First-principles data

crystal	system	method	remark	result
As in place of Si at the interface of TiSi(111) on Si(001)	1.12×10¹⁴ per cm²	HSE	an idealized interface; the same calculation in r2SCAN failed its lab check	segregation energy (from the interior of Si) -0.95 eV; segregation energy (from the interior of TiSi) -0.63 eV; partition energy (inside TiSi less inside Si) -0.32 eV; shift of the electron barrier (doped less clean) -0.02 eV
germanium impurity on the Si site at the C49 TiSi2(010)/Si(001) interface	1.69×10¹⁴ per cm²	HSE	the contact is strongly strained; an idealized interface; the same calculation in r2SCAN failed its lab check	segregation energy (from the interior of Si) -0.13 eV; segregation energy (from the interior of C49-TiSi2) -0.48 eV; partition energy (inside C49-TiSi2 less inside Si) 0.35 eV